According to DFT (PBE), RhRuAl2 [P4/mmm] has a cell volume V of 53.96 Å³ and a number of formula units Z of 1.